Compound  Symmetry  Method  Result
KCu$_{2}$Se$_{2}$ (potassium copper selenide)  I4/mmm  r²SCAN  shortest Cu–Se bond length 2.45 Å; shortest K–Se bond length 3.43 Å
intermetallic La$_{8}$MgZn$_{2}$  C2/m  r²SCAN  shortest La–Zn bond length 3.17 Å; shortest La–Mg bond length 3.30 Å
NaSn2IBr4  C2/m  r2SCAN+rVV10  shortest Na–Br bond length 2.91 Å; shortest Sn–Br bond length 2.91 Å; shortest Sn–I bond length 3.35 Å
intermetallic Y$_{3}$RhIr$_{2}$Zn$_{3}$  P$\bar{6}$2m  r²SCAN  shortest Rh–Zn bond length 2.61 Å; shortest Ir–Zn bond length 2.72 Å; shortest Y–Rh bond length 2.88 Å
Hf$_{3}$Zr$_{3}$AlSb$_{2}$ (hafnium zirconium aluminum antimonide)  P$\bar{6}$2m  r²SCAN  shortest Zr–Al bond length 2.71 Å; shortest Zr–Sb bond length 2.92 Å; shortest Hf–Al bond length 3.02 Å
SrEuBi4  Amm2  r2SCAN+rVV10  shortest Bi–Bi bond length 3.15 Å; shortest Eu–Bi bond length 3.37 Å; shortest Sr–Bi bond length 3.43 Å
Ca3Cu7Si4  C2/m  r²SCAN  shortest Cu–Si bond length 2.36 Å; shortest Ca–Cu bond length 2.93 Å
Ba$_{3}$Au$_{2}$Zn$_{2}$Sb$_{4}$ (barium gold zinc antimonide)  P$\bar{3}$m1  r2SCAN+rVV10  shortest Au–Sb bond length 2.71 Å; shortest Zn–Sb bond length 2.76 Å; shortest Ba–Sb bond length 3.48 Å
GdYbS$_{3}$ (gadolinium ytterbium sulfide)  Cmcm  r²SCAN  shortest Yb–S bond length 2.63 Å; shortest Gd–S bond length 2.73 Å
intermetallic Ti$_{6}$Ni$_{5}$Pt  P$\bar{1}$  r²SCAN  shortest Ti–Ni bond length 2.38 Å; shortest Ti–Ti bond length 2.63 Å; shortest Ti–Pt bond length 2.64 Å
Rb$_{3}$Sn$_{2}$(SO$_{4}$)$_{2}$Cl$_{3}$  C2/m  r²SCAN  shortest S–O bond length 1.46 Å; shortest Sn–O bond length 2.23 Å; shortest Sn–Cl bond length 2.52 Å; shortest Rb–O bond length 2.89 Å
CuNpBr$_{6}$ (copper neptunium bromide)  C2  r2SCAN+rVV10  shortest Cu–Br bond length 2.39 Å; shortest Np–Br bond length 2.67 Å
intermetallic SrCaZnBi$_{2}$  Cmc2$_{1}$  r2SCAN+rVV10  shortest Zn–Bi bond length 2.80 Å; shortest Ca–Bi bond length 3.19 Å; shortest Sr–Bi bond length 3.36 Å
La$_{2}$MoCrC$_{3}$ (lanthanum molybdenum chromium carbide)  Cm  r²SCAN  shortest Cr–C bond length 1.92 Å; shortest Mo–C bond length 2.07 Å; shortest La–C bond length 2.51 Å
Sr$_{2}$Zn$_{2}$O$_{2}$SeS  P3m1  r²SCAN  shortest Zn–O bond length 1.89 Å; shortest Sr–O bond length 2.41 Å; shortest Zn–S bond length 2.43 Å; shortest Zn–Se bond length 2.48 Å
La3Co4Ge4  I-43m  r²SCAN  shortest Co–Ge bond length 2.36 Å; shortest La–Ge bond length 3.05 Å